PBEsol+DMFT run on VCo3Al2 (P4/mmm), +1.2% uniaxial strain along [001] finished: electronic heat capacity coefficient γ = 30.612 mJ/(mol K²)
PBEsol+DMFT run on Pt₂NiAl₃ (No. 115) finished: electronic heat capacity coefficient γ = 9.558 mJ/(mol K²)
PBEsol+DMFT run on TiW2 (I4/mmm) finished: electronic heat capacity coefficient γ = 7.404 mJ/(mol K²)
PBEsol+DMFT run on TaRhPtZn (No. 119) finished: electronic heat capacity coefficient γ = 3.180 mJ/(mol K²)
PBEsol+DMFT run on L12 TiAl₃ finished: electronic heat capacity coefficient γ = 5.792 mJ/(mol K²)
PBEsol+DMFT run on Co₃AuSn₂ (No. 164) finished: electronic heat capacity coefficient γ = 32.208 mJ/(mol K²)
PBEsol+DMFT run on Fe6Ga2Al (C2/m) finished: electronic heat capacity coefficient γ = 235.62 mJ/(mol K²)
PBEsol+DMFT run on V2O3 (C2/m) finished: electronic heat capacity coefficient γ = 52.10 mJ/(mol K²)
PBEsol+DMFT run on Heusler HfNi2Al (Fm-3m) finished: electronic heat capacity coefficient γ = 7.776 mJ/(mol K²); vs lab value: Sommerfeld coefficient = 10.848 mJ/(mol K²) (Heusler)
PBEsol+DMFT run on Ta₄WRu (No. 123) finished: electronic heat capacity coefficient γ = 7.638 mJ/(mol K²)
PBEsol+DMFT run on TaCoNi₂, (100)-oriented slab, ca. 7 Å thick finished: electronic heat capacity coefficient γ = 14.740 mJ/(mol K²)
PBEsol+DMFT run on NbPt3 (Pm-3m), +0.5% biaxial strain in the (001) plane finished: electronic heat capacity coefficient γ = 17.624 mJ/(mol K²)
PBEsol+DMFT run on Ni₂Cu₄SnSb₇ (No. 6) finished: electronic heat capacity coefficient γ = 14.29 mJ/(mol K²)
PBEsol+DMFT run on HfRu₂Si₂ (No. 139) finished: electronic heat capacity coefficient γ = 3.760 mJ/(mol K²)
PBEsol+DMFT run on (110) Pd₈Si₂S surface (No. 12), slab thickness = 3.8 Å finished: electronic heat capacity coefficient γ = 14.44 mJ/(mol K²)
PBEsol+DMFT run on BaRu2O6 (P-31m) finished: electronic heat capacity coefficient γ = 10.890 mJ/(mol K²)
PBEsol+DMFT run on FeSn (P6/mmm) finished: electronic heat capacity coefficient γ = 67.22 mJ/(mol K²)
PBEsol+DMFT run on Co₂NiGe₂ (No. 160) finished: electronic heat capacity coefficient γ = 7.705 mJ/(mol K²)
PBEsol+DMFT run on Nb₈Co₄SnSb₃ (No. 8), (100) plane strained biaxially by -3.6% finished: electronic heat capacity coefficient γ = 41.41 mJ/(mol K²)
PBEsol+DMFT run on W₂IrRh (No. 139) finished: electronic heat capacity coefficient γ = 4.492 mJ/(mol K²)
PBEsol+DMFT run on TiCoSb (No. 129) finished: electronic heat capacity coefficient γ = 3.648 mJ/(mol K²)
PBEsol+DMFT run on Zr3PtNiZnAl3 (P-6) finished: electronic heat capacity coefficient γ = 10.773 mJ/(mol K²)
PBEsol+DMFT run on CuPd₄In (No. 65) finished: electronic heat capacity coefficient γ = 4.122 mJ/(mol K²)
PBEsol+DMFT run on Fe5AlSi4 (P4/mmm) finished: electronic heat capacity coefficient γ = 8.10 mJ/(mol K²)